At the DFT-r2SCAN level, W₃Re (space group Fm-3m) shows a shear modulus of 168 GPa and a Young's modulus of 432 GPa.
At the r2SCAN with HSE06 band edges level, an iridium vacancy (V_Ir) in In₇GeIrO₈ (space group F-43m) (at the defect's most favorable μ limit) shows a formation energy with Fermi level at valence band top (charge +2) of 0.64 eV, a formation energy with Fermi level at valence band top (charge +1) of 0.75 eV and a formation energy with Fermi level at valence band top (charge 0) of 2.13 eV.
At the r2SCAN with HSE06 band edges level, gallium-site tin (Sn_Ga) in AgGaSiS₄ (space group I-4) (at the defect's most favorable μ limit) shows a formation energy with Fermi level in mid gap of 0.76 eV.
At the DFT (LDA) level, neutral antisite magnesium on the silver sublattice (Mg_Ag) in Mg₅AgIn₄ (space group P4/mmm) (periodic cell with 40 atoms) (remark: doubtful) shows a density of states within about 0.4 eV of the Fermi level of 0.345 states/eV per atom.
According to r2SCAN+D3(BJ), CuC2NH2Br (space group P-1) has a lowest optical phonon at the zone centre (negative if imaginary) of 45.95 cm⁻¹.
According to DFT-r2SCAN, Ca₃Ag₇Zn₂ (space group R-3m) has a bulk modulus of 68 GPa.
At the DFT-r2SCAN level, β-BiB₃O₆ (space group P2₁/c) shows an electrons per atom (filled shells, Bi 6s) of 1.9, a band centre from the valence band top (filled shells, Bi 6s) of -8.10 eV, an electrons per atom (filled shells, Bi 6p) of 1.2, a band centre from the valence band top (filled shells, Bi 6p) of -3.53 eV, an electrons per atom (filled shells, B 2p) of 1.1 and a band centre from the valence band top (filled shells, B 2p) of -5.55 eV.
According to DFT-r2SCAN, Mg2AgGaTe3Se (space group Cm) has a density of 4.696 g/cm³, a mean distance to the nearest neighbour of 2.582 Å, a lattice constant a of 8.936 Å, a lattice constant b of 8.961 Å, a lattice constant c of 7.502 Å and a β of the conventional cell of 125.9 °.
At the DFT-HSE06 level, copper-site magnesium (Mg_Cu) in Cu₂CdSnSe₃S (space group Cm) shows a transition level above valence band (+1/0) of 0.74 eV and a transition level below conduction band (+1/0) of 0.00 eV.
At the HSE06 + spin-orbit coupling level, hole transport in ordered Mg₀.₇₅Hg₀.₂₅Se (space group P-43m) shows a Seebeck coefficient at 600 K (doping 1e+18 per cm³) of 679 μV/K, a Seebeck coefficient at 600 K (doping 1e+19 per cm³) of 481 μV/K, a Seebeck coefficient at 600 K (doping 1e+20 per cm³) of 288 μV/K and a Seebeck coefficient at 600 K (doping 1e+21 per cm³) of 131 μV/K.
According to r2SCAN+U, FeSnF₄ (space group P-1) has a nearest neighbours (Fe–F) of 1.97 Å and a nearest neighbours (Sn–F) of 2.12 Å.
According to DFT-r2SCAN, V3RuRh6 (space group P21/m) has an electrons per atom (filled shells, V 3d) of 3.8, a band centre from the Fermi level (filled shells, V 3d) of -2.12 eV, an electrons per atom (filled shells, Ru 4d) of 7.2, a band centre from the Fermi level (filled shells, Ru 4d) of -3.13 eV, an electrons per atom (filled shells, Rh 4d) of 8.2 and a band centre from the Fermi level (filled shells, Rh 4d) of -3.24 eV.
At the SCAN+rVV10 level, the (100) surface of VCuAl (space group P4/nmm) (7.6 Å film) (remark: doubtful: it includes the strain energy of another functional's geometry) shows a surface energy of 2.40 J/m².
According to DFT-PBEsol, ordered Hg₀.₅Cd₀.₂₅Zn₀.₂₅O (space group I-42m) (remark: without LO-TO splitting) has a top optical phonon of 485 cm⁻¹.
According to DFT-r2SCAN, YBiF₆ (space group Fm-3m) has a mean Bader charge (Y) of 2.42 e, a mean Bader charge (Bi) of 2.32 e and a mean Bader charge (F) of -0.79 e.
According to DFT-r2SCAN, MgNiIr₂B (space group P4/mmm) has a volume of 12.9 Å³ per atom.
At the DFT-r2SCAN level, Pd₃S₈ (space group P-1) shows a density of 4.67 g/cm³, an energy above competing phases of 58 meV/atom, a cohesive energy of 3.49 eV/atom and a states at Fermi level of 0.35 per eV per atom.
At the r2SCAN + spin-orbit coupling level, electron transport in ordered Mg₀.₂Cd₀.₈O (space group I4/m) (remark: The undoped crystal's own electrons and holes change the coefficient by 10 μV/K or more up to 10¹⁸ per cm³ at 600 K and up to 10¹⁹ at 900 K, and the second set's often at heavier doping and lower temperature too. Those values hang on the gap, and on giving electrons and holes the same relaxation time. r2SCAN usually makes a gap too narrow. HSE06 gives these bands a gap of 1.33 eV) shows a highest power factor over relaxation time (300 K) of 1.7 ×10¹⁰ W/(m K² s), a highest power factor over relaxation time (600 K) of 4.8 ×10¹⁰ W/(m K² s) and a highest power factor over relaxation time (900 K) of 8.6 ×10¹⁰ W/(m K² s).
At the DFT-r2SCAN level, Ca2ThSi8O20 (space group I422) shows a hole mass (in the ab plane) of 22 m_e and a hole mass (along c) of 2.6 m_e.
According to DFT-r2SCAN, CuScGeS₄ (space group I-4) has an energy of formation of -0.96 eV per atom.
According to DFT-r2SCAN, CuZn₂GeSe₄ (space group I-42m) has a field gradient Vzz (Cu) of 0.82 ×10²¹ V/m², a field gradient's asymmetry (Cu) of 0.00, a quadrupole coupling size (Cu) of 4.36 MHz, a highest NQR line (Cu) of 2.18 MHz, a field gradient Vzz (Zn) of 0.44 ×10²¹ V/m² and a field gradient's asymmetry (Zn) of 0.00.
According to r2SCAN + spin-orbit coupling, InP has a undoped Seebeck coefficient (600 K) of -606 μV/K and a undoped Seebeck coefficient (900 K) of -365 μV/K.
According to DFT-r2SCAN, YMgAuZn (space group F-43m) has an energy of formation of -0.59 eV per atom.
According to DFT-r2SCAN, Pd5Pt3 (space group I-4m2) has a nearest neighbours (Pd–Pt) of 2.75 Å and a nearest neighbours (Pd–Pd) of 2.76 Å.
According to DFT-r2SCAN, Na₄LiOsO₆ (space group C2/m) has an electrons per atom (filled shells, Os 5d) of 4.8, a band centre from the valence band top (filled shells, Os 5d) of -6.21 eV, an electrons per atom (filled shells, O 2p) of 5.0 and a band centre from the valence band top (filled shells, O 2p) of -3.17 eV.
At the DFT-r2SCAN level, O'3-NaNiO₂ shows a shear modulus of 81 GPa and a Young's modulus of 202 GPa.
According to DFT-HSE06, titanium-site silver (Ag_Ti) in amorphous titanium-oxygen (33.3 at.% Ti and 66.7 at.% O) (averaged over sites) (remark: this method failed its lab check; a learned potential made the glass) has a transition level above valence band (0/-1) of 1.79 eV, a transition level below conduction band (0/-1) of 2.45 eV, a transition level above valence band (-1/-2) of 1.84 eV, a transition level below conduction band (-1/-2) of 2.40 eV, a transition level above valence band (-2/-3) of 2.04 eV and a transition level below conduction band (-2/-3) of 2.20 eV.
According to r2SCAN + spin-orbit coupling, hole transport in MgZn₂BeO₄ (space group I-42m) has a Seebeck coefficient at 600 K (doping 1e+18 per cm³) of 768 μV/K, a Seebeck coefficient at 600 K (doping 1e+19 per cm³) of 570 μV/K, a Seebeck coefficient at 600 K (doping 1e+20 per cm³) of 374 μV/K and a Seebeck coefficient at 600 K (doping 1e+21 per cm³) of 196 μV/K.
According to r2SCAN+DMFT at 600 K with a fixed double counting, TiTa₃C₄ (space group Pm-3m) has a magnetic ions' share of the states at the poorer edge of the gap by DMFT, taken as 0 if there is no gap or a wide band sets it of 0.00 %.
At the r2SCAN + spin-orbit coupling level, ThCuPO (space group P4/nmm) (remark: The undoped crystal's own electrons and holes change the coefficient by 10 μV/K or more up to 10²⁰ per cm³ at 300 K, up to 10²⁰ at 600 K and up to 10²⁰ at 900 K, and the second set's often at heavier doping and lower temperature too. Those values, of which some even have their sign reversed, hang on the overlap, and on giving electrons and holes the same relaxation time. r2SCAN can close a real gap) shows a undoped Seebeck coefficient (a, 300 K) of -7 μV/K, a undoped Seebeck coefficient (a, 600 K) of -8 μV/K, a undoped Seebeck coefficient (a, 900 K) of -3 μV/K, a undoped Seebeck coefficient (c, 300 K) of 73 μV/K, a undoped Seebeck coefficient (c, 600 K) of 84 μV/K and a undoped Seebeck coefficient (c, 900 K) of 81 μV/K.
At the DFT-r2SCAN level, HfCo₂SiC (space group Cmcm) shows a states at the Fermi level per eV per atom of its element (Hf 5d) of 0.53, a states at the Fermi level per eV per atom of its element (Co 3d) of 0.41, a states at the Fermi level per eV per atom of its element (Si 3p) of 0.091 and a states at the Fermi level per eV per atom of its element (C 2p) of 0.092.
According to r2SCAN+U, InGeWO6 (space group P42nm) has a field gradient Vzz (In) of 7.35 ×10²¹ V/m², a field gradient's asymmetry (In) of 0.99, a quadrupole coupling size (In) of 137 MHz, a highest NQR line (In) of 21.0 MHz, a field gradient Vzz (Ge) of -4.58 ×10²¹ V/m² and a field gradient's asymmetry (Ge) of 0.84.